Within r²SCAN+rVV10, Al₄SbAs₃ (#31) is found to have a pressure coefficient of the mean refractive index of -7.56 10⁻³ per GPa, a maximum stress-optic constant C of 14.94 per TPa, a max. AOFM for longitudinal acoustic waves of 8.90 10⁻¹⁵ s³/kg and a maximum n⁷p²/(ρv) for Brillouin scattering of 35.4 10⁻⁹ m² s/kg.